Calculated properties

Within r²SCAN, Pu₃GeC [P6₃/mmc] is found to have a mean Bader charge on plutonium atoms of 1.09 e, a mean Bader charge on germanium atoms of -1.57 e and a mean Bader charge on carbon atoms of -1.70 e. Within r²SCAN, MgCuP [Pnma] is found to have a temperature derivative of thermal pressure in the a direction at 300 K of 5.4 MPa/K, a ∂P_b/∂T at constant strain at 300 K of 5.1 MPa/K and a c-axis thermal pressure coefficient at 300 K of 5.1 MPa/K. Sn₃Se₂Te [P2₁/m] was studied in r²SCAN (remark: without LO-TO splitting), where its maximum zone-center phonon frequency (no LO-TO splitting) equals 150 cm⁻¹. Within PBEsol, Pb3ZnSn2S6 [C2/m] is found to have a minimum optical phonon frequency ω_min at the Γ point (imaginary modes negative) of -87.92 cm⁻¹. Within HSE06+D3(BJ), WSCl₄ (tungsten sulfide tetrachloride) [P-1] is found to have a minimum optical phonon frequency ω_min at the Γ point (imaginary modes negative) of 43.58 cm⁻¹. Within r²SCAN+U, MnFe₇P₈O₃₂ [Pm] is found to have a 46 component of the elastic stiffness tensor in Voigt notation of 2.2 GPa. Within r²SCAN+U, Cs3MnF5 [I4/mcm] is found to have a T_N of 0.64 K, a T_MF of 0.88 K, a Θ_CW of -0.72 K, a magnon bandwidth of 0.095 meV and a maximum magnon velocity v_max of 0.048 km/s. Ac2ScInO6 [P21/c] was studied in r²SCAN, where its shortest Sc–O bond length equals 2.10 Å, its shortest In–O bond length equals 2.17 Å and its shortest Ac–O bond length equals 2.50 Å. Within WC, Ag8Al [I4/mmm] is found to have an electronic density of states near the Fermi level (within about 0.2 eV) of 0.283 states/eV per atom. K2BeGeCl6 [R3] was studied in PET-OMat-S (machine-learned potential), where its elastic stiffness c44 equals 3.86 GPa, its Voigt-Reuss-Hill Poisson ratio ν_VRH equals 0.322, its longitudinal wave velocity of the polycrystalline aggregate equals 2.592 km/s, its transverse wave speed c_T in a polycrystalline solid equals 1.329 km/s and its Debye temperature from elastic wave velocities equals 137.8 K. Within WC, FeCo3Al2 [P4/mmm] (+1% uniaxial strain along [001], other dimensions held) is found to have a magnetic moment of 0.85 μ_B/atom. Within LDA, ZnPdO₂ [R-3m] is found to have an electronic density of states near the Fermi level (within about 0.2 eV) of 0.681 states/eV per atom and a mean Fermi velocity ⟨v_F⟩ of 3.753 10⁵ m/s. W₃₀TaN₄₈ [P-31m] was studied in r²SCAN, where its atomic volume equals 11.0 Å3/atom. Within r²SCAN, La3Pd2Pt2Ge4 [Immm] is found to have a volume-specific absorption cross-section σ_abs/V of a small sphere in H₂O (400–700 nm) of 18 μm²/μm³ and a volume-specific absorption cross-section σ_abs/V of a small sphere in H₂O (700–1350 nm) of 8.4 μm²/μm³. Within r²SCAN+rVV10, the (310) surface plane of SmTl₉Te₆ [I4/m] (remark: perhaps lowered by a distortion) is found to have a surface energy per unit area of 0.37 J/m2. Sn₂CaSrO₆ [Pmc2₁] (evaluated at temperature T = 300 K) was studied in r²SCAN, where its phonon frequency below which 50% of the heat is carried equals 70 cm⁻¹ and its phonon frequency below which 90% of the heat is carried equals 238 cm⁻¹. AgSc₂P₂O [C2/m] was studied in MACE-MPA-0 (machine-learned potential), where its E_form equals -1.55 eV atom⁻¹. Within r²SCAN, Al₇Cu₂Y₂La [R-3m] is found to have a shear modulus μ of 68.6 GPa, a modulus of elasticity of 165 GPa, a Poisson's ratio ν of 0.20, a density of 4.64 g/cm^3, a bulk modulus of 91.6 GPa and an A_U of 0.09. HgPtTi [P4/nmm] was studied in HSE06, where its minimum optical phonon frequency ω_min at the Γ point (imaginary modes negative) equals 45.75 cm⁻¹. TiBe₅N₄ [Pnnm] was studied in r²SCAN, where its shear modulus μ equals 188 GPa and its modulus of elasticity equals 443 GPa. ReLiO₂F₄ [P-42₁m] was studied in r²SCAN+rVV10, where its atomic volume equals 11.8 Å3/atom. Within r²SCAN+rVV10, the marcasite-type CuSe₂(101)/tetragonal PrSF(001) interface is found to have a minimum distance across the interface d_min of 3.20 Å and an interface dipole potential of -0.22 eV. Within PBEsol, cubic perovskite BaSiO3 [Pm-3m] is found to have a CBM effective mass of 0.23 m_0. Within HSE06, holes in AuHoGe [P6₃mc] is found to have an absolute Seebeck coefficient S(T = 300 K) at doping level N = 1e+18 cm⁻³ of -23 uV/K, an absolute Seebeck coefficient S(T = 300 K) at doping level N = 1e+19 cm⁻³ of -22 uV/K and an absolute Seebeck coefficient S(T = 300 K) at doping level N = 1e+20 cm⁻³ of -8 uV/K. The 121Sb Mössbauer spectrum of Na₃SbTe₃ [P2₁3] was studied in r²SCAN+rVV10, where its Sb Mössbauer isomer shift with respect to InSb equals -3.99 mm/s, its eQV_zz(Sb) equals 6.19 mm/s, its principal component of the electric field gradient at the antimony site equals -14.1 ×10²¹ V/m² and its Sb quadrupolar asymmetry parameter η_Q equals 0.00. Within r²SCAN, SrPd2GaP [I4mm] (remark: without LO-TO splitting) is found to have a maximum zone-center phonon frequency (no LO-TO splitting) of 258 cm⁻¹. BaGa2Se4 [Cccm] (at 300 K) was studied in r²SCAN+rVV10, where its median heat-carrier speed in the most thermally conductive direction equals 1.4 km/s and its median τ_ph (heat carriers, highest-κ direction) equals 13 ps. Within r²SCAN, MoV₄C₄ [I4/m] is found to have a density of 6.41 g/cm^3, a formation energy with respect to competing phases of 43 meV atom⁻¹, an energy of cohesion of 6.61 eV atom⁻¹ and a total density of states (TDOS) at E_F of 0.48 per eV per atom. Y2SnSe4 [R-3m] was studied in r²SCAN, where its E_form equals -1.60 eV atom⁻¹. Within r²SCAN, the (10-11) surface of Ba3Ru2O9 [R-3c] (ending in O (out of BaO2) over BaO (out of BaO2) and O) is found to have a sphere-integrated magnetic moment of the topmost ruthenium atoms of 0.71 μ_B. Within AM05, Pd substituting for Ni in Zr2NiGe2 [C2/m] (1 in 6) (remark: doubtful: it includes the strain energy of another functional's geometry) is found to have a ΔE_sub of 0.07 eV. PdNbGe [P6₃mc] was studied in r²SCAN (remark: doubtful), where its resistivity ρ at 300 K equals 161.9 uOhm cm.